Within PBEsol+DMFT, CaV2O5 in Pmmn (remark: not the ground state) is found to have a largest screened d-shell local moment in the paramagnetic phase of 1.001 μ_B and a largest instantaneous d-shell moment m_inst of 1.580 μ_B.
Pt2Co5Ni3 in P3m1 was studied in PBEsol+DMFT, where its largest screened d-shell local moment in the paramagnetic phase equals 1.312 μ_B, its largest instantaneous d-shell moment m_inst equals 1.795 μ_B and its quasiparticle mass enhancement equals 2.611.
Within PBEsol+DMFT, the neutral point defect V_Ba in Ti2LaBa2O7 in I4/mmm (24-atom simulation cell) is found to have a largest screened d-shell local moment in the paramagnetic phase of 0.020 μ_B and a largest instantaneous d-shell moment m_inst of 1.186 μ_B.
Pt substituting for Co (12-fold site) in Co21B6Sn2 in Fm-3m (1 in 21) was studied in PBEsol+DMFT, where its largest screened d-shell local moment in the paramagnetic phase equals 0.492 μ_B and its largest instantaneous d-shell moment m_inst equals 1.513 μ_B.
InFe6Ge in P4/mmm (in the unit cell of Fe6AlGe) was studied in PBEsol+DMFT, where its largest screened d-shell local moment in the paramagnetic phase equals 1.752 μ_B and its largest instantaneous d-shell moment m_inst equals 2.293 μ_B.
potassium tetraoxoruthenate(VII) in I41/a was studied in PBEsol+DMFT, where its largest screened d-shell local moment in the paramagnetic phase equals 0.539 μ_B and its largest instantaneous d-shell moment m_inst equals 1.718 μ_B.
GaNi6Mg in P4/mmm (in the unit cell of MgPt6Ga) was studied in PBEsol+DMFT, where its largest screened d-shell local moment in the paramagnetic phase equals 0.537 μ_B, its largest instantaneous d-shell moment m_inst equals 1.038 μ_B and its quasiparticle mass enhancement equals 2.749.
MgRu2Al3 in P4/mmm was studied in PBEsol+DMFT, where its largest screened d-shell local moment in the paramagnetic phase equals 0.000 μ_B, its largest instantaneous d-shell moment m_inst equals 1.364 μ_B and its quasiparticle mass enhancement equals 1.079.
Within PBEsol+DMFT, TiVPtS6 in Cm (-2% biaxial strain in the (010) plane) is found to have a largest screened d-shell local moment in the paramagnetic phase of 0.880 μ_B, a largest instantaneous d-shell moment m_inst of 1.912 μ_B and a quasiparticle mass enhancement of 1.773.
Within PBEsol+DMFT, Ru2ScP2 in I4/mmm is found to have a largest screened d-shell local moment in the paramagnetic phase of 0.020 μ_B, a largest instantaneous d-shell moment m_inst of 1.427 μ_B and a quasiparticle mass enhancement of 1.065.
The point defect S_Cl in CrAgRb2Cl6 in R-3 (substituted fraction x = 1/18) was studied in PBEsol+DMFT, where its largest screened d-shell local moment in the paramagnetic phase equals 3.127 μ_B and its largest instantaneous d-shell moment m_inst equals 3.288 μ_B.
Within PBEsol+DMFT, Ni4Co3 in R3 is found to have a largest screened d-shell local moment in the paramagnetic phase of 0.985 μ_B, a largest instantaneous d-shell moment m_inst of 1.664 μ_B and a quasiparticle mass enhancement of 2.385.